Simulation summary

formula & symmetry & method & result \\
\hline
4H-SiC & P63mc & PET-MAD-S 1.6+D3(BJ) (machine-learned potential) & volume of the conventional unit cell 81.97 Å³; number of formula units Z 4; volume per atom 10.25 Å³ \\
Ruddlesden-Popper Ba4Pb3O10 & - & MACE-MPA-0 (machine-learned potential) & unit-cell volume 588.3 Å³; number of formula units Z 2 \\
indium fluoride (InF3) & R-3c, no. 167 & vdW-DF2 & cell volume V (hexagonal axes, Z = 6) 372.0 Å³ \\
CsPtO6I & P312, no. 149 & MACE-MPA-0 (machine-learned potential) & volume of the unit cell 171.4 Å³; number of atoms in the cell 9 \\
LiSbSe2 & P3m1, no. 156 & PET-OMat-S (machine-learned potential) & cell volume (Z = 1) 119.5 Å³; volume per atom 29.88 Å³ \\
intermetallic AgCu2Sn & P3m1, no. 156 & PBE & volume of the unit cell 197.3 Å³; number of formula units Z 3 \\
cuprite (Cu2O) & - & PBEsol & unit cell volume 75.80 Å³; number of formula units Z 2; volume per atom 12.63 Å³ \\
intermetallic HfZrGa2 & I41md, no. 109 & MACE-MPA-0 (machine-learned potential) & volume of the unit cell 303.0 Å³; number of formula units Z 4; volume per atom 18.94 Å³ \\
BaSBr & C2/m, no. 12 & PBEsol & unit cell volume (Z = 4) 384.9 Å³; volume per atom 32.08 Å³ \\
vanadium tungsten boride (VW2B2) & P4/mbm, no. 127 & PBEsol & conventional cell volume 107.0 Å³; number of atoms in the cell 10; volume per atom 10.70 Å³ \\
intermetallic Ta6NbMo2 & C2/m, no. 12 & r2SCAN & unit cell volume (18 atoms) 314.5 Å³ \\
Cu2ZnSnS4 & I-42m & PET-OMat-S (machine-learned potential) & unit cell volume (Z = 2) 325.3 Å³; volume per atom 20.33 Å³ \\
Cd6S3Se2Te & R3m, no. 160 & PBEsol & unit cell volume (hexagonal axes) 988.4 Å³; number of atoms in the cell 36; volume per atom 27.46 Å³ \\
ScGe2TaO6 & Amm2, no. 38 & MACE-MPA-0 (machine-learned potential) & volume of the conventional unit cell 277.6 Å³; number of atoms in the cell 20 \\
GeO2 & Pa-3, no. 205 & PET-OMAD-S (machine-learned potential) & conventional cell volume (Z = 4) 104.5 Å³ \\
lead aluminum oxide (PbAl4O7) & C2/c, no. 15 & r2SCAN & conventional cell volume 636.0 Å³; number of formula units Z 4; volume per atom 13.25 Å³ \\
ordered Hg0.75Zn0.25S & I-42m, no. 121 & r2SCAN+rVV10 & unit cell volume (16 atoms) 381.3 Å³; volume per atom 23.83 Å³ \\
intermetallic NbMo6Cr & Cmmm, no. 65 & SevenNet-0 (machine-learned potential) & conventional cell volume 252.5 Å³; number of formula units Z 2; volume per atom 15.78 Å³ \\
barium palladium oxide (BaPdO3) & P63mc, no. 186 & r2SCAN+D3(BJ) & unit cell volume 148.4 Å³; number of atoms in the cell 10; volume per atom 14.84 Å³ \\
kotulskite (PdTe) & P63/mmc & PBEsol & unit cell volume (Z = 2) 84.04 Å³ \\
CdTiTeO6 & P312, no. 149 & r2SCAN & cell volume 111.3 Å³; number of atoms in the cell 9 \\
niobium cobalt germanide (Nb16Co15Ge16) & Pmm2, no. 25 & r2SCAN & volume of the conventional unit cell 721.9 Å³; number of atoms in the cell 47 \\
C16H10CrO6S & P21/m & r2SCAN+rVV10 & cell volume (Z = 2) 785.4 Å³ \\
titanium copper germanide (Ti2CuGe) & P4/mmm, no. 123 & HSEsol & volume of the conventional unit cell (Z = 1) 57.33 Å³ \\